Computed values

Crystal  Symmetry  Theory  K0 [GPa]
Mg4Sb2O9  P-3c1  DFT-r2SCAN  156
anyuiite (AuPb2)  -  DFT-r2SCAN  63